Compound  Symmetry  System  Theory  G0W0 quasiparticle energy of the lowest unoccupied d level measured from EC (r2SCAN start) [eV]
CuMnO3  P-1  start: r²SCAN  spin-polarised G₀W₀@r²SCAN  0.00